Calculated properties

## K₄P₃ in #63
r²SCAN+rVV10 results
electronic density of states at the Fermi level N(EF): 0.29 per eV per atom